Simulation summary

Calculations on Co2V3Zr (space group Fmm2, #42) with TPSS (remark: doubtful: it includes the strain energy of another functional's geometry) yield a ΔH_mix relative to V2Co (I4/mcm) and Zr2Co (I4/mcm) of 79.39 meV/atom. With DFT-r2SCAN, we obtain for face-centered cubic Tm an optical dielectric constant (real part, 633 nm) of -1.4 and an imaginary part of the dielectric function at 633 nm of 15. Calculations on GaIn3 (space group Fm-3m, #225) with DFT-r2SCAN yield an In 5s partial density of states at the Fermi level per eV per In atom of 0.14, an In 5p partial density of states at the Fermi level per eV per In atom of 0.29, a Ga 4s partial density of states at the Fermi level per eV per Ga atom of 0.11 and a Ga 4p partial density of states at the Fermi level per eV per Ga atom of 0.40. Calculations on HfRh3Sc2 (space group P4/mmm, #123) with DFT-r2SCAN yield a g(E_F) of 0.66 per eV per atom. Calculations on InN2Sc (space group P4/nmm, #129) (biaxial ε_∥ = +0.75%, (001) plane) with SevenNet-0 (machine-learned potential) yield a V/N of 12.3 Å3/atom. With r2SCAN+D3(BJ), we obtain for TiPt2Se6 (space group P-3m1) a D(E) averaged from about 0.2 eV below to about 0.2 eV above E_F of 0.189 states/eV per atom. Calculations on CrMo3W4 (space group P4/mmm, #123) with DFT-r2SCAN yield a wavelength at the reflectance minimum of 620 nm and a dip reflectance of 54 %. With r2SCAN+rVV10, we obtain for Ag2GeO3 (011) (P2_12_12_1) on a SnO2 (100) (P4_2/mnm) substrate an ideal work of separation of 1.32 J/m2, a closest atomic contact across the interface of 1.94 Å and an interfacial dipole shift of -1.30 eV. With r2SCAN+rVV10, we obtain for an Al4As4CdS(11-23) slab (space group R3m, #160) (remark: may be polar) a surface energy of 1.02 J/m2. Calculations on CaP2Sr2 (space group Ibam, #72) with DFT-HSE06 yield a theoretical electronic band gap of 1.96 eV. With r2SCAN+rVV10 with HSE06 band edges, we obtain for the ZnTe (110) (F-43m)/ZrO2 (100) (P4_2/nmc) heterojunction a valence band lineup (ZnTe measured from ZrO2) of 2.94 eV and a conduction band lineup (ZnTe measured from ZrO2) of -0.72 eV. With SevenNet-0 (machine-learned potential), we obtain for AuCsTe2Zn (space group Cmme, #67) (remark: without LO-TO splitting) a maximum zone-center phonon frequency (no LO-TO splitting) of 158 cm⁻¹. With r2SCAN + SOC, we obtain for p-type carriers in BaFS (space group C2/m, #12) an absolute Seebeck coefficient S(T = 300 K) at doping level N = 1e+18 cm⁻³ of 743 μV K⁻¹, an absolute Seebeck coefficient S(T = 300 K) at doping level N = 1e+19 cm⁻³ of 544 μV K⁻¹, an absolute Seebeck coefficient S(T = 300 K) at doping level N = 1e+20 cm⁻³ of 346 μV K⁻¹ and an absolute Seebeck coefficient S(T = 300 K) at doping level N = 1e+21 cm⁻³ of 144 μV K⁻¹. With DFT-r2SCAN, we obtain for Ni5P2Sr (space group Immm, #71) a theoretical density of 6.77 g/cc, an energy above the lowest-energy combination of other phases of 44 meV/atom, a cohesive energy E_c of 4.55 eV/atom and a DOS at E_F of 0.67 per eV per atom. With r2SCAN+rVV10, we obtain for NbAs (001) (I4_1md) on a TaC (100) (Fm-3m) substrate a closest atomic contact across the interface of 2.24 Å and a contact potential difference Φ(NbAs) − Φ(TaC) of 0.887 eV. With DFT-r2SCAN, we obtain for PSY2 (space group R-3m, #166) a resistivity–mean free path product along the worst axis of 17.3 ×10⁻¹⁶ Ω m².